Computed values

Within spin-polarised G₀W₀@HSE06, NiO in Fm-3m (start: HSE06) is found to have a HSE06+G0W0 offset of the lowest empty d level above the conduction band minimum of 0.54 eV.